DFT results

LDA gives ordered In0.125Al0.875N [P3m1] a unit-cell volume of 172.8 Å³, a number of atoms in the cell of 16 and a volume per atom of 10.80 Å³. r²SCAN predicts that Y3Sc3RhSi2 [P-62m] has a unit-cell volume (9 atoms) of 203.6 Å³. r²SCAN+rVV10 predicts that YRuGaSb3 [I4/mmm] has a unit-cell volume (Z = 4) of 549.4 Å³. LDA gives α-BeI2 [Ibam] a unit-cell volume of 376.9 Å³, a number of atoms in the cell of 12 and a volume per atom of 31.41 Å³. r²SCAN gives BaFe2GeSe6 [P21212] a unit-cell volume of 1188 Å³ and a number of atoms in the cell of 40. r²SCAN predicts that Ca3MgC [Pm-3m] has a unit-cell volume (5 atoms) of 137.8 Å³. MACE-MPA-0 (machine-learned potential) predicts that MgSn5Se6 [C2/m] has a unit-cell volume (Z = 2) of 643.6 Å³. rev-vdW-DF2 gives alpha-SnO [P4/nmm] a unit-cell volume (4 atoms) of 71.67 Å³ and a volume per atom of 17.92 Å³. r²SCAN+rVV10 gives RbVF3 [P63/mmc] a unit-cell volume of 156.3 Å³ and a number of formula units Z of 2. PET-OMAD-S (machine-learned potential) gives K3AuGe4 [Pmmn] a unit-cell volume of 473.9 Å³, a number of atoms in the cell of 16 and a volume per atom of 29.62 Å³. MACE-MPA-0 (machine-learned potential) predicts that Ta7NbPt2 [Amm2] has a unit-cell volume of 352.3 Å³, a number of formula units Z of 2 and a volume per atom of 17.61 Å³. PET-OMat-S (machine-learned potential) gives V3GaC [Pm-3m] a unit-cell volume (Z = 1) of 62.94 Å³.